At the HLE16 level, Sr6Se3TeS2 in C2/m, No. 12 (remark: doubtful) shows an effective mass of electrons of 0.53 m₀.